Computed values

monoclinic RbCuWS4 (P21/m) | r2SCAN+rVV10 | hole effective mass along the b axis: 0.93 m_0 | a-axis hole effective mass: 1.5 m_0 | out-of-plane hole effective mass (⊥ ab): 3.9 m_0
orthorhombic KPdF4 (Cmcm) | r2SCAN | a-axis hole effective mass: 0.24 m_0 | m*h,∥c: 0.54 m_0